Computed values

compound & theory & result \\
\hline
film of CsCl-type SmRh (100) on cubic Si (100) & r2SCAN+rVV10 & minimum interfacial distance 2.25 Å; interface dipole (ID) -0.688 eV \\
Fm-3m Fe3Si(110) on Fd-3m CoCr2O4(110) & r2SCAN+rVV10 & minimum interfacial distance 1.92 Å; interface dipole (ID) -0.0297 eV \\
film of hexagonal TaB2 (0001) on cubic ZnSe (110) & r2SCAN+rVV10 & minimum interfacial distance 2.51 Å; interface dipole (ID) 0.828 eV \\
film of cubic LaMg2 (111) on α-B6O (0001) & r2SCAN+rVV10 & minimum interfacial distance 2.32 Å; interface dipole (ID) -1.49 eV \\
film of fcc Cu (100) on cubic BaSe (100) & r2SCAN+rVV10 & minimum interfacial distance 2.51 Å; interface dipole (ID) 2.02 eV \\
Fd-3m MgAl2O4(100) on P3121 Te(10-10) & r2SCAN+rVV10 & minimum interfacial distance 2.70 Å \\
film of δ-NbN (100) on hexagonal GaN (10-10) & r2SCAN+rVV10 & minimum interfacial distance 2.09 Å; interface dipole (ID) -1.40 eV \\
film of rhombohedral Ge4As2Te7 (0001) on monoclinic MnPS3 (001) & r2SCAN+rVV10 & minimum interfacial distance 3.60 Å \\
film of rhombohedral InGaZnO4 (11-20) on trigonal SiO2 (10-10) & r2SCAN+rVV10 & minimum interfacial distance 1.61 Å; interface dipole (ID) -3.64 eV \\
film of monoclinic Nb2Se3 (10-1) on orthorhombic MgTi2O5 (110) & r2SCAN+rVV10 & minimum interfacial distance 2.45 Å; interface dipole (ID) 0.09 eV \\
film of rutile RuO2 (100) on monoclinic BaBiO3 (111) & r2SCAN+rVV10 & minimum interfacial distance 1.90 Å; interface dipole (ID) 1.00 eV \\
film of cubic ScPd3 (110) on hexagonal Si3N4 (10-10) & r2SCAN+rVV10 & minimum interfacial distance 2.13 Å; interface dipole (ID) -1.21 eV \\
film of orthorhombic HfSi (110) on cubic FeSi (110) & r2SCAN+rVV10 & minimum interfacial distance 2.24 Å; interface dipole (ID) -1.20 eV \\
film of rock-salt NdSb (100) on wolframite InNbO4 (010) & r2SCAN+rVV10 & minimum interfacial distance 2.44 Å; interface dipole (ID) -0.0772 eV \\
P4/nmm HfSiS(001) on P4/nmm LaOCl(001) & r2SCAN+rVV10 & minimum interfacial distance 3.28 Å; interface dipole (ID) 0.0253 eV \\
film of skutterudite IrSb3 (110) on rock-salt PbPo (110) & r2SCAN+rVV10 & minimum interfacial distance 2.72 Å \\